HfBeGe in P6_3/mmc
functional: r²SCAN
volume of the conventional unit cell: 87.72 Å³
number of atoms in the cell: 6

CdTiBr6 in R-3
functional: optB88-vdW
volume of the conventional unit cell (hexagonal axes): 668.7 Å³
number of formula units Z: 3

IrTlPbH6 in P3m1
functional: r²SCAN
volume of the conventional unit cell: 119.8 Å³
number of formula units Z: 1

SmPdTl in P-62m
functional: GGA-PBE
volume of the conventional unit cell (Z = 3): 211.3 Å³

SrHf2O4F2 in C2/c
functional: r²SCAN+rVV10
volume of the conventional unit cell (36 atoms): 451.8 Å³
volume per atom: 12.55 Å³

D022 TaNi3
functional: r²SCAN
volume of the conventional unit cell: 96.00 Å³
number of formula units Z: 2

Ge in Ia-3
functional: MACE-MPA-0 (machine-learned potential)
volume of the conventional unit cell (16 atoms): 347.3 Å³

SnPbSi2Ge4 in Cm
functional: RPBE
volume of the conventional unit cell (16 atoms): 443.0 Å³
volume per atom: 27.69 Å³

Cs2SrPa2S7 in I4/mmm
functional: r²SCAN+rVV10
volume of the conventional unit cell: 752.9 Å³
number of atoms in the cell: 24

LaRuAsO in P4/nmm
functional: r²SCAN
volume of the conventional unit cell: 145.6 Å³
number of formula units Z: 2
volume per atom: 18.20 Å³

ordered La3AsSe1.5S0.5 in C2
functional: HSE
volume of the conventional unit cell: 673.4 Å³
number of atoms in the cell: 24

Mn7Fe2O6 in C2/m
functional: GGA-PBEsol
remark: doubtful
volume of the conventional unit cell (Z = 2): 303.9 Å³
volume per atom: 10.13 Å³